First-principles data

| Formula | Symmetry | Functional | Result |
|---|---|---|---|
| monoclinic Zr6Al2GaC3 | No. 12 | HSE06 | cell volume V (24 atoms) 409.1 Å³; volume per atom 17.05 Å³ |
| trigonal PdNi2Cu2In | No. 156 | r2SCAN | volume of the conventional unit cell (6 atoms) 78.93 Å³; volume per atom 13.16 Å³ |
| hexagonal Au3O | No. 176 | r2SCAN | volume of the conventional unit cell 127.0 Å³; number of formula units Z 2 |
| cubic perovskite GeTiO3 | - | PBEsol | conventional cell volume (5 atoms) 56.70 Å³ |